| compound | symmetry | functional | remark | result |
|---|---|---|---|---|
| TlGaSe2 | I4/mcm | r2SCAN+rVV10 | - | hole effective mass in the heaviest direction 5.583 m_0; energy separation to the next band at the valence band maximum 0.77 eV; mean effective mass m* of the heavier charge carrier 0.58 m_0; electron vs. hole anisotropy contrast 17.6 |
| CaSnN2 | P63/mmc | r2SCAN | - | hole effective mass in the heaviest direction 4.75 m_0; energy separation to the next band at the valence band maximum 0.30 eV; minimum energy separation to the next conduction band for states near the CBM 1.57 eV; minimum splitting between the top two valence bands near the VBM 0.17 eV |
| Li2Be2SiTe5 | Imm2, no. 44 | r2SCAN | - | hole effective mass in the heaviest direction 5.90 m_0; energy separation to the next band at the valence band maximum 0.13 eV; minimum energy separation to the next conduction band for states near the CBM 1.47 eV; minimum splitting between the top two valence bands near the VBM 0.01 eV |
| Na3Ag3P2 | R-3m, no. 166 | r2SCAN+rVV10 | - | hole effective mass in the heaviest direction 1.38 m_0; energy separation to the next band at the valence band maximum 0.00 eV; minimum energy separation to the next conduction band for states near the CBM 1.03 eV; minimum splitting between the top two valence bands near the VBM 0.00 eV; energy of the lowest opposite-spin conduction state above the conduction band minimum 0.00 eV; depth of the highest opposite-spin valence state below the valence band maximum 0.00 eV |
| ordered Hf0.5Zr0.5SeS2 | Pm, no. 6 | r2SCAN+D4 | or more | hole effective mass in the heaviest direction 50 m_0 |
| AgCrGeS4 | Pm, no. 6 | r2SCAN | or more | hole effective mass in the heaviest direction 50 m_0 |
| Zr2OsPtSb2 | P-4m2 | r2SCAN+rVV10 | - | hole effective mass in the heaviest direction 0.58 m_0; energy separation to the next band at the valence band maximum 0.33 eV; minimum energy separation to the next conduction band for states near the CBM 0.01 eV; minimum splitting between the top two valence bands near the VBM 0.28 eV; mean effective mass m* of the heavier charge carrier 1.08 m_0 |
| ZrSnN2 | R3m | r2SCAN | - | hole effective mass in the heaviest direction 2.43 m_0; energy separation to the next band at the valence band maximum 1.31 eV; minimum energy separation to the next conduction band for states near the CBM 2.07 eV; minimum splitting between the top two valence bands near the VBM 0.90 eV; energy of the lowest opposite-spin conduction state above the conduction band minimum 0.00 eV; depth of the highest opposite-spin valence state below the valence band maximum 0.00 eV |
| CaMg4O5 | R-3m, no. 166 | a calculation of effective masses (r2SCAN on HSE06's structure, without spin-orbit coupling) | - | hole effective mass in the heaviest direction 2.97 m_0; energy separation to the next band at the valence band maximum 0.10 eV; minimum energy separation to the next conduction band for states near the CBM 3.73 eV; minimum splitting between the top two valence bands near the VBM 0.02 eV |
| Ni2Cr2S5 | C2/m, no. 12 | r2SCAN | - | hole effective mass in the heaviest direction 2.05 m_0; energy separation to the next band at the valence band maximum 0.28 eV; minimum energy separation to the next conduction band for states near the CBM 0.06 eV; minimum splitting between the top two valence bands near the VBM 0.20 eV |
| PdPt3S4 | P42/m | r2SCAN+rVV10 | - | hole effective mass in the heaviest direction 10.37 m_0; energy separation to the next band at the valence band maximum 0.00 eV; minimum energy separation to the next conduction band for states near the CBM 1.22 eV; minimum splitting between the top two valence bands near the VBM 0.00 eV; mean effective mass m* of the heavier charge carrier 0.90 m_0 |
| MgZnSi2O6 | Pbcn | r2SCAN | - | hole effective mass in the heaviest direction 14.77 m_0; energy separation to the next band at the valence band maximum 0.02 eV; minimum energy separation to the next conduction band for states near the CBM 1.46 eV; minimum splitting between the top two valence bands near the VBM 0.00 eV; energy of the lowest opposite-spin conduction state above the conduction band minimum 0.00 eV; depth of the highest opposite-spin valence state below the valence band maximum 0.00 eV |